Simulation summary

derived from AMSET without the carriers' screening of phonons (r2SCAN's bands fitted to HSE06's, with spin-orbit coupling), and from the phonons' Boltzmann equation (r2SCAN) predicts that silver gallium germanium sulfide in P1, triclinic has a maximum p-type thermoelectric figure of merit at 600 K (κ$_{L}$ scaled from 300 K) of 0.155.
DFT-HSE06 predicts that a N$_\text{i}$ center in Al$_{50}$N$_{50}$ glass (⟨…⟩ over sites) (remark: this method missed its lab check in oxides; a learned potential made the glass; often inside a band) has a vertical (Franck–Condon) -2 → -3 transition level above the VBM of 3.55 eV and an E$_{C}$ − E$_{t}$, vertical transition -2 → -3 of -0.03 eV.
DFT-r2SCAN predicts that KPuO$_{2}$(AsO$_{4}$) in P$\bar{1}$, triclinic has an electron effective mass of 12.00 m_0.
HISS+SOC gives ordered Hf$_{0.2}$Ti$_{0.8}$S$_{0.8}$Se$_{1.2}$ in P3m1, trigonal (uniaxial ε_[1$\bar{1}$00] = -3.6%, ε$_{⊥}$ = 0) a calculated band-gap energy of 0.00 eV.
DFT-r2SCAN gives ThCr2Si2-type SmCo2Si2 (remark: metallic, and in good metals electrons carry most of the heat) a bulk modulus divided by modulus of rigidity of 1.44, a longitudinal elastic wave velocity (v$_{l}$) of 6.31 km/s, a transverse acoustic velocity of 3.79 km/s, a mean acoustic wave velocity of 4.19 km/s, a Θ$_{D}$ of 507 K and a minimal lattice thermal conductivity (k$_{min}$) of 1.3 W/m·K.
DFT-r2SCAN predicts that MoRu$_{6}$Al$_{5}$ in Cmmm, orthorhombic has a worst-axis ρ$_{0λ}$ of 14.2 ×10⁻¹⁶ Ω m².
r2SCAN+U+rVV10 predicts that CrP$_{5}$O$_{15}$ in Pc, monoclinic has an electron effective mass of 34.00 m_0.
r2SCAN shifted to the HSE06 gap predicts that molybdic anhydride in P6$_{3}$/m, hexagonal has an ordinary refractive index at 589 nm of 2.17 and a refractive index n in the crystallographic c direction at λ = 589 nm of 2.02. Measurements on MoO3 (Pnma) find a refractive index of 2.3.
DFT-HSE06 gives RbTl2TmCl6 (rubidium thallium thulium chloride) in R-3 (remark: 4f levels left out) a calculated minimum vertical gap between the valence and conduction bands of 5.08 eV.
DFT-r2SCAN gives Li2USe3 (lithium uranium selenide) in C2/m a calculated energy gap including spin-orbit interaction of 0.00 eV.
DFT-r2SCAN gives La$_{2}$IrGa$_{8}$ in P4/mmm, tetragonal a worst-axis ρ$_{0λ}$ of 38.7 ×10⁻¹⁶ Ω m².
MACE-MPA-0 (machine-learned potential) gives Sc$_{2}$CoPb in P4/mmm, tetragonal a Voigt–Reuss–Hill shear modulus of 30.78 GPa, a VRH Young's modulus of 81.08 GPa, a C$_{11}$ of 147.5 GPa, a C$_{12}$ of 26.97 GPa, a C$_{13}$ of 53.62 GPa and a C$_{33}$ of 103.2 GPa.